DFT results

According to r2SCAN+U, RbFeF4 [Pbcm, No. 57] has a mean voltage with Li down to 1.5 V of 2.61 V, a capacity for Li down to 1.5 V of 370 mAh/g and a change of volume with Li down to 1.5 V of 13 %.